First-principles data

r2SCAN with HSE06 band edges gives a P substitutional on Si in beta-Si3N4 (at the chemical potential limit most favorable to the defect) a defect formation energy at mid-gap of 1.33 eV.
r2SCAN with HSE06 band edges gives a Si substitutional on P in marcasite-type FeP2 (space group Pnnm) (at the chemical potential limit most favorable to the defect) a defect formation energy at mid-gap of 1.01 eV.